C54 TiSi2 in Fddd; r²SCAN; mean imaginary relative permittivity ε″ due to interband transitions in the 800–2500 nm range 21.3; spectrally averaged (700–1350 nm) volume-normalised absorption of a small nanosphere in water 5.7 μm² per μm³; spectrally averaged (400–700 nm) volume-normalised absorption of a small nanosphere in water 11.1 μm² per μm³
Zr4CuS8 in F-43m, no. 216; r²SCAN; electric field gradient Vzz at Cu 0.00 ×10²¹ V/m²; electric field gradient Vzz at Zr 1.57 ×10²¹ V/m²; electric field gradient asymmetry η at the zirconium nucleus 0.00; magnitude of CQ(Zr) 6.69 MHz; highest ν_NQR(Zr) 2.01 MHz
Cu2SrCsCl6 in P-1, no. 2; r2SCAN+U+rVV10; E_hull 59 meV atom⁻¹; mass per unit volume 3.48 g cm⁻³
akimotoite (MgSiO3) in R-3, P on Si's site; r2SCAN with HSE06 band edges; PL FWHM (300 K, hole capture, initial charge -1) 0.93 eV
half-Heusler ScPdBi in F-43m, at 600 K; r²SCAN; wavenumber below which modes carry 50% of the heat in a polycrystal with 100 nm grains 53 cm⁻¹; wavenumber below which modes carry 90% of the heat in a polycrystal with 100 nm grains 93 cm⁻¹
NiPt2Ru3 in P4/mmm, no. 123, -0.75% biaxial strain in the (100) plane; PBEsol; density of electronic states g(E) within roughly 0.2 eV on either side of the Fermi level 1.283 states/eV per atom; E_strained − E_unstrained 2.574 meV atom⁻¹; average of the two in-plane principal stresses (tension taken as positive) -4.106 GPa
Ti4SnC2S in P-6m2; r²SCAN; spectral reflectance R(λ) at 450 nm 44 %; spectral reflectance R(λ) at 550 nm 49 %; spectral reflectance R(λ) at 633 nm 51 %; spectral reflectance R(λ) at 650 nm 51 %
PdMg4Ca in Pmma, no. 51; r²SCAN; ε2 at 0.5 eV excluding the intraband (Drude) term 114; ε2 at 0.75 eV excluding the intraband (Drude) term 54; ε2 at 1 eV excluding the intraband (Drude) term 27; ε2 at 1.25 eV excluding the intraband (Drude) term 15; ε2 at 1.5 eV excluding the intraband (Drude) term 12; ε2 at 2 eV excluding the intraband (Drude) term 12
FeMn2CrN in P4/mmm, no. 123; r2SCAN with spin–orbit coupling; spin magnetization 1.25 T
AlBeON in P6_3mc, no. 186; r²SCAN; mass per unit volume 3.55 g cm⁻³; formation energy ΔEcp relative to the most competing phases 145 meV atom⁻¹; cohesive energy 5.91 eV atom⁻¹
AlLa5Si2O13 in Pm, no. 6; r²SCAN; volume 14.2 Å^3/atom
BaAs2 in Pc, no. 7, O substituting for As (OAs), site 2a at 0.9 0.35 0.71; DD-RSH-CAM; ε(+/-) − Ev 0.26 eV; Ec − ε(+/-) 0.53 eV
Ag2Rb3F9 in P-3m1, no. 164; r²SCAN; cohesive energy 3.17 eV atom⁻¹; mass per unit volume 4.44 g cm⁻³
monoclinic strontium metaniobate, electrons in the conduction band; r2SCAN with spin–orbit coupling; maximum S²σ/τ at 300 K 12 ×10¹⁰ W/(m K² s); maximum S²σ/τ at 600 K 29 ×10¹⁰ W/(m K² s); maximum S²σ/τ at 900 K 42 ×10¹⁰ W/(m K² s)
Hf3Mn3Ge2Si in P-62m; r²SCAN; electric field gradient Vzz at Hf -6.12 ×10²¹ V/m²; electric field gradient asymmetry η at the hafnium nucleus 0.05; magnitude of CQ(Hf) 498 MHz; highest ν_NQR(Hf) 107 MHz; electric field gradient Vzz at Mn 1.18 ×10²¹ V/m²; electric field gradient asymmetry η at the manganese nucleus 0.05
Ir2GaLaBa3O12 in R3m, no. 160; r²SCAN; ΔHf -2.13 eV atom⁻¹